Computed values

crystal	symmetry	theory	result
KAgOsBr₆	P312, trigonal	r2SCAN+rVV10	unit cell volume 284.6 Å³; number of atoms in the cell 9; volume per atom 31.62 Å³
columbite CdTa₂O₆	-	HSE	unit cell volume (Z = 4) 439.9 Å³